First-principles data

1. ScMgAu2Zn2 in #164: r²SCAN DOS at the Fermi level 0.46 per eV per atom